| formula | space group | theory | energy spacing of the two uppermost valence bands [eV] |
|---|---|---|---|
| triclinic C20H18O2 | No. 2 | r2SCAN+rVV10 | 0.00 |
| monoclinic BaScBSe4 | No. 11 | DFT (r2SCAN) | 0.62 |
| monoclinic Au(HF2)F4 | No. 5 | r2SCAN+rVV10 | 0.08 |
| tetragonal BiThNSe2 | No. 129 | r2SCAN+rVV10 | 0.00 |
| Sr4GeS5 | I4 | r2SCAN+rVV10 | 0.76 |
| K3VO4 | I-42m | DFT (r2SCAN) | 0.00 |
| monoclinic TlAg(SO4)2 | No. 12 | DFT (r2SCAN) | 0.07 |
| trigonal SnAs4Se7 | No. 164 | r2SCAN+rVV10 | 0.23 |
| triclinic Pb2AuI7 | No. 2 | r2SCAN+rVV10 | 0.07 |
| K2PtF6 | P-3m1 | DFT (r2SCAN) | 0.00 |
| SrTbAuTe3 | Cmcm | r2SCAN+rVV10 | 0.04 |
| Cs2BeTe2 | Ibam | r2SCAN+rVV10 | 0.09 |
| cubic NaTl2IrF6 | No. 225 | DFT (r2SCAN) | 0.00 |
| cubic Fr2NaHoBr6 | No. 225 | r2SCAN+rVV10 | 0.00 |
| orthorhombic NbBr2F2 | No. 71 | r2SCAN+rVV10 | 0.98 |
| tetragonal Sr3PbCl8 | No. 139 | r2SCAN+rVV10 | 0.32 |
| trigonal BaZn(SO4)2 | No. 147 | DFT (r2SCAN) | 0.00 |
| cubic Sr3LaAs3 | No. 198 | r2SCAN+rVV10 | 0.00 |
| monoclinic Al(OH)2At·2H2O | No. 15 | r2SCAN+rVV10 | 0.00 |
| C12H14N2O3S3 | P-1 | r2SCAN+rVV10 | 0.46 |
| triclinic C9H17B9FeO2 | No. 2 | r2SCAN+rVV10 | 0.00 |
| hexagonal aluminium monoselenide (AlSe) | No. 186 | r2SCAN+rVV10 | 0.22 |
| rhombohedral K3NaOsO6 | No. 167 | DFT (r2SCAN) | 0.00 |
| Fr2RbSbBr6 | Fm-3m | r2SCAN+rVV10 | 1.04 |